First-principles data

monoclinic V2TiBi6O16 in C2, #5; r2SCAN; ωLO,max 939 cm-1
rhombohedral In2Mg3S6 in R3, #146; r²SCAN and r²SCAN+rVV10; ωLO,max 429 cm-1
orthorhombic MoMg3N4 in Pmn21, #31; r2SCAN; ωLO,max 882 cm-1
orthorhombic AlBiSr2Te5 in Cmc21, #36; r²SCAN and r²SCAN+rVV10; ωLO,max 354 cm-1
tetragonal MoFeSr3O7 in I4mm, #107; r²SCAN+U and PBEsol+U; ωLO,max 810 cm-1
rhombohedral Al2Mg3Se6 in R3, #146; r²SCAN and r²SCAN+rVV10; ωLO,max 393 cm-1
monoclinic VB2F8 in C2/m, #12; r²SCAN+U+rVV10 and HSE06; ωLO,max 1330 cm-1
2H-MoSe2; r²SCAN and r²SCAN+rVV10; ωLO,max 355 cm-1
Zn3Ga2Se6 in R3; r2SCAN; ωLO,max 271 cm-1
K2Ba3Cu2Sb2S10 in C2/m; r²SCAN and r²SCAN+rVV10; ωLO,max 409 cm-1
trigonal Sn2MnLa6S14 in P3, #143; r²SCAN and PBEsol+U; ωLO,max 402 cm-1
monoclinic CoS2C2N2 in C2/m, #12; r²SCAN+rVV10 and PBEsol+U; ωLO,max 2198 cm-1
CaMg3(CO3)4 in R32; r2SCAN; ωLO,max 1622 cm-1
tetragonal Co2Na4Rb2O5 in P42/mnm, #136; r²SCAN+U and HSE06; ωLO,max 716 cm-1
Sn2WO5 in P21/c; r²SCAN and r²SCAN+rVV10; ωLO,max 945 cm-1
orthorhombic CrErO3 in Pnma, #62; r²SCAN+U and HSE06; ωLO,max 734 cm-1